First-principles data

RPBE predicts that K2BaSiO4 (I4/mcm) (compare: mixture) has a volume in RPBE of 18.09 Å³ per atom and a formation energy in RPBE of -2.223 eV per atom. r2SCAN meta-GGA gives the chromium vanadium selenide Cr2VSe4 (C2/m) a density of 5.70 g/cm³, an energy above competing phases of -21 meV/atom and a cohesive energy of 4.03 eV/atom. r2SCAN+rVV10 gives RbP2N3S (P21) a magnetic moment of 0.0 μB/atom. HSE06 hybrid DFT gives β-PbO2 a calculated band gap of 0.0 eV. Experimentally, it has an optical gap of 1.7 eV (β). rSCAN predicts that hexagonal La2O2S has a hole mass (harmonic mean over directions) of 1.574 m_e. r2SCAN meta-GGA predicts that the cesium potassium rhodium fluoride Cs2KRhF6 (Fm-3m) has an electronic permittivity by r2SCAN of 2.42. r2SCAN meta-GGA gives LuSe2S (Cmcm) (wavelength: 633, thickness: 10) a least plasma energy over polarisations of 0.29 eV, a width of the clear window above the lowest plasmon of 0.00 eV, a reflectance at 633 nm of 69 %, a plasmonic quality −ε1/ε2 at 633 nm of 4.42, a lightness L* of 86 and a redness a* of -6. DFT (PBE) predicts that Nb3Mn (Pm-3n) has a density of 8.31 g/cm³, an energy above competing phases of 80 meV/atom, a cohesive energy of 6.20 eV/atom and a states at Fermi level of 1.00 per eV per atom.